HfSnS3 (Pnma), missing S atom (V_S), Wyckoff position 4c at (0.27, 0.25, 0.22) / HSE06 (remark: further charges may be stable) / (+2/+1) CTL above the VBM 0.80 eV / (+2/+1) CTL below the CBM 0.87 eV / (+1/0) CTL above the VBM 1.03 eV / (+1/0) CTL below the CBM 0.64 eV
Ge(TeO3)2 (P21/c), Ge self-interstitial (Ge_i) / HSE06 (remark: further charges may be stable) / (+4/+2) CTL above the VBM 0.92 eV / (+4/+2) CTL below the CBM 4.46 eV / (+2/+1) CTL above the VBM 2.79 eV / (+2/+1) CTL below the CBM 2.59 eV / (+1/0) CTL above the VBM 2.81 eV / (+1/0) CTL below the CBM 2.57 eV
Li2PdO2 (Immm), Zn dopant on a Li site (Zn_Li) / r2SCAN with HSE06 band edges (remark: further charges may be stable) / (+1/0) CTL above the VBM 2.18 eV / (+1/0) CTL below the CBM 1.01 eV
monoclinic hafnium(IV) oxide, Zr-Al pair (Zr_Hf–Al_Hf) / HSE06 (remark: the host may rearrange around Al_Hf–Zr_Hf(+1)) / (+1/0) CTL above the VBM 0.48 eV / (+1/0) CTL below the CBM 5.20 eV
aluminium nitride (AlN), Y dopant on an Al site (Y_Al) / r²SCAN / (+1/0) CTL above the VBM -0.23 eV
Mg4TiN4 (P-1), Mg on Ti's site / r2SCAN with HSE06 band edges (remark: further charges may be stable) / (0/-1) CTL above the VBM 0.89 eV / (0/-1) CTL below the CBM 1.89 eV / (-1/-2) CTL above the VBM 1.69 eV / (-1/-2) CTL below the CBM 1.09 eV
LaGaTe2 (P21/m), Sb dopant on a Te site (Sb_Te), atomic position 2e: 0.72, 0.25, 0.93 / HSE06 (remark: further charges may be stable) / (+1/-1) CTL above the VBM 0.20 eV / (+1/-1) CTL below the CBM 1.32 eV
SrCaNF (R3m), missing N atom (V_N) / r2SCAN with HSE06 band edges (remark: further charges may be stable) / (+3/+2) CTL above the VBM 0.35 eV / (+3/+2) CTL below the CBM 2.50 eV / (+2/+1) CTL above the VBM 1.53 eV / (+2/+1) CTL below the CBM 1.32 eV / (+1/0) CTL above the VBM 2.83 eV / (+1/0) CTL below the CBM 0.02 eV
amorphous Zr2Al2O7, Co on Al's site, mean over sites / HSE06 (remark: this method failed its lab check; a learned potential made the glass) / (+1/0) CTL above the VBM 0.99 eV / (+1/0) CTL below the CBM 4.28 eV / (0/-1) CTL above the VBM 2.31 eV / (0/-1) CTL below the CBM 2.96 eV / (-1/-2) CTL above the VBM 4.81 eV / (-1/-2) CTL below the CBM 0.46 eV
rutile GeO2 (P42/mnm), Ge vacancy / HSE06 (remark: v_Ge(-4) may not be converged; v_Ge can rearrange into a lower defect) / (-3/-4) CTL above the VBM 2.03 eV / (-3/-4) CTL below the CBM 1.71 eV
B1 rubidium hydride, Cd dopant on a Rb site (Cd_Rb) / HSE06 / (+1/-1) CTL above the VBM 2.85 eV / (+1/-1) CTL below the CBM 1.05 eV
CuCdGaS3 (Cm), Mg dopant on a Ga site (Mg_Ga) / r2SCAN with HSE06 band edges / (0/-1) CTL above the VBM 0.53 eV / (0/-1) CTL below the CBM 0.89 eV
amorphous SiO2, Rh on Si's site, mean over sites / HSE06 (remark: this method failed its lab check; a learned potential made the glass; HSE06 spreads holes too much in silica) / (+1/0) CTL above the VBM 1.44 eV / (+1/0) CTL below the CBM 6.06 eV / (0/-1) CTL above the VBM 3.52 eV / (0/-1) CTL below the CBM 3.97 eV / (-1/-2) CTL above the VBM 5.88 eV / (-1/-2) CTL below the CBM 1.61 eV
wurtzite-derived magnesium germanium nitride, missing N atom (V_N), 4a (0.1, 0.14, 0.41) / HSE06 / (+3/+2) CTL above the VBM 0.50 eV / (+3/+2) CTL below the CBM 3.64 eV / (+2/+1) CTL above the VBM 0.50 eV / (+2/+1) CTL below the CBM 3.64 eV / (+1/0) CTL above the VBM 2.81 eV / (+1/0) CTL below the CBM 1.33 eV
Mg3As2 (Ia-3), interstitial Mg / r2SCAN with HSE06 band edges (remark: further charges may be stable) / (+2/+1) CTL above the VBM 1.91 eV / (+2/+1) CTL below the CBM 0.14 eV / (+1/0) CTL above the VBM 2.02 eV / (+1/0) CTL below the CBM 0.03 eV
YZn3N3 (P63/mmc), C on N's site, site 4f at 1/3 2/3 0.08 / r2SCAN with HSE06 band edges / (0/-1) CTL above the VBM 0.03 eV / (0/-1) CTL below the CBM 1.82 eV
ZnAlSbTe (R3m), In dopant on a Zn site (In_Zn) / HSE06 / (+1/-1) CTL above the VBM 1.65 eV / (+1/-1) CTL below the CBM 0.40 eV
Y6MoO12 (R-3), Y vacancy / r2SCAN with HSE06 band edges (remark: further charges may be stable) / (+1/-2) CTL above the VBM 1.58 eV / (+1/-2) CTL below the CBM 2.07 eV / (-2/-3) CTL above the VBM 1.69 eV / (-2/-3) CTL below the CBM 1.95 eV
CaCuN (P42/mmc), Ca self-interstitial (Ca_i) / r2SCAN with HSE06 band edges (remark: further charges may be stable) / (+2/+1) CTL above the VBM 1.33 eV / (+2/+1) CTL below the CBM 0.06 eV / (+1/0) CTL above the VBM 1.37 eV / (+1/0) CTL below the CBM 0.01 eV
indium(II) telluride (InTe) (R3m), N dopant on a Te site (N_Te), 3a (0, 0, 0.28) / r2SCAN+rVV10 with HSE06 band edges / (0/-1) CTL above the VBM 0.07 eV / (0/-1) CTL below the CBM 0.95 eV
tetragonal perovskite strontium zirconium trioxide, Zr antisite on the Sr site (Zr_Sr) / r2SCAN with HSE06 band edges (remark: further charges may be stable; The perfect crystal gains by a distortion that a defect or a carrier set off in another calculation, so it is probably unstable at 0 K, and these numbers are for the undistorted form) / (+2/+1) CTL above the VBM 4.50 eV / (+2/+1) CTL below the CBM 0.72 eV
BaWTeO5F2 (P21/c), Sb dopant on a Te site (Sb_Te) / HSE06 / (+1/-1) CTL above the VBM 2.24 eV / (+1/-1) CTL below the CBM 2.29 eV
2H-tungsten(IV) selenide, Re dopant on a W site (Re_W) / HSE06 (remark: the donor level of Re_W is probably too deep) / (+1/0) CTL above the VBM 1.09 eV / (+1/0) CTL below the CBM 0.36 eV / (0/-1) CTL above the VBM 1.41 eV / (0/-1) CTL below the CBM 0.04 eV
Sr2CuO2Br (R-3m), N dopant on an O site (N_O) / DD-RSH-CAM / (+1/0) CTL above the VBM 1.65 eV / (+1/0) CTL below the CBM 3.87 eV / (0/-1) CTL above the VBM 3.38 eV / (0/-1) CTL below the CBM 2.14 eV